Simulation summary

We ran r2SCAN on LaPtAs (I41md) and found that its ⟨q_Bader⟩(La) is 1.68 e, its ⟨q_Bader⟩(Pt) is -1.06 e and its ⟨q_Bader⟩(As) is -0.62 e.

When RaPu(PO4)2 (C2/c) is calculated with r2SCAN+U, the on-site magnetic moment m_Pu is 3.66 μ_B.